Cd7ZnSe5Te3 in P3m1, neutral Te on the Cd site (site 7 of 7), 48-atom simulation cell, with respect to the elemental phases / HSE06 hybrid DFT / ΔE_f 2.8 eV